First-principles data

| Compound | Symmetry | Case | Functional | E_vac − EF [eV] |
|---|---|---|---|---|
| samarium ruthenium silicide (SmRu2Si2) | I4/mmm, #139 | (001)-oriented surface | r2SCAN | 2.29 |